[LDA+U] eriochalcite (H4CuO2Cl2) (remark: doubtful): hole mass (harmonic mean over directions) = 1.148 m_e
[TASK] Ga2AlAsSb2 [Imm2, no. 44]: hole mass (harmonic mean over directions) = 0.165 m_e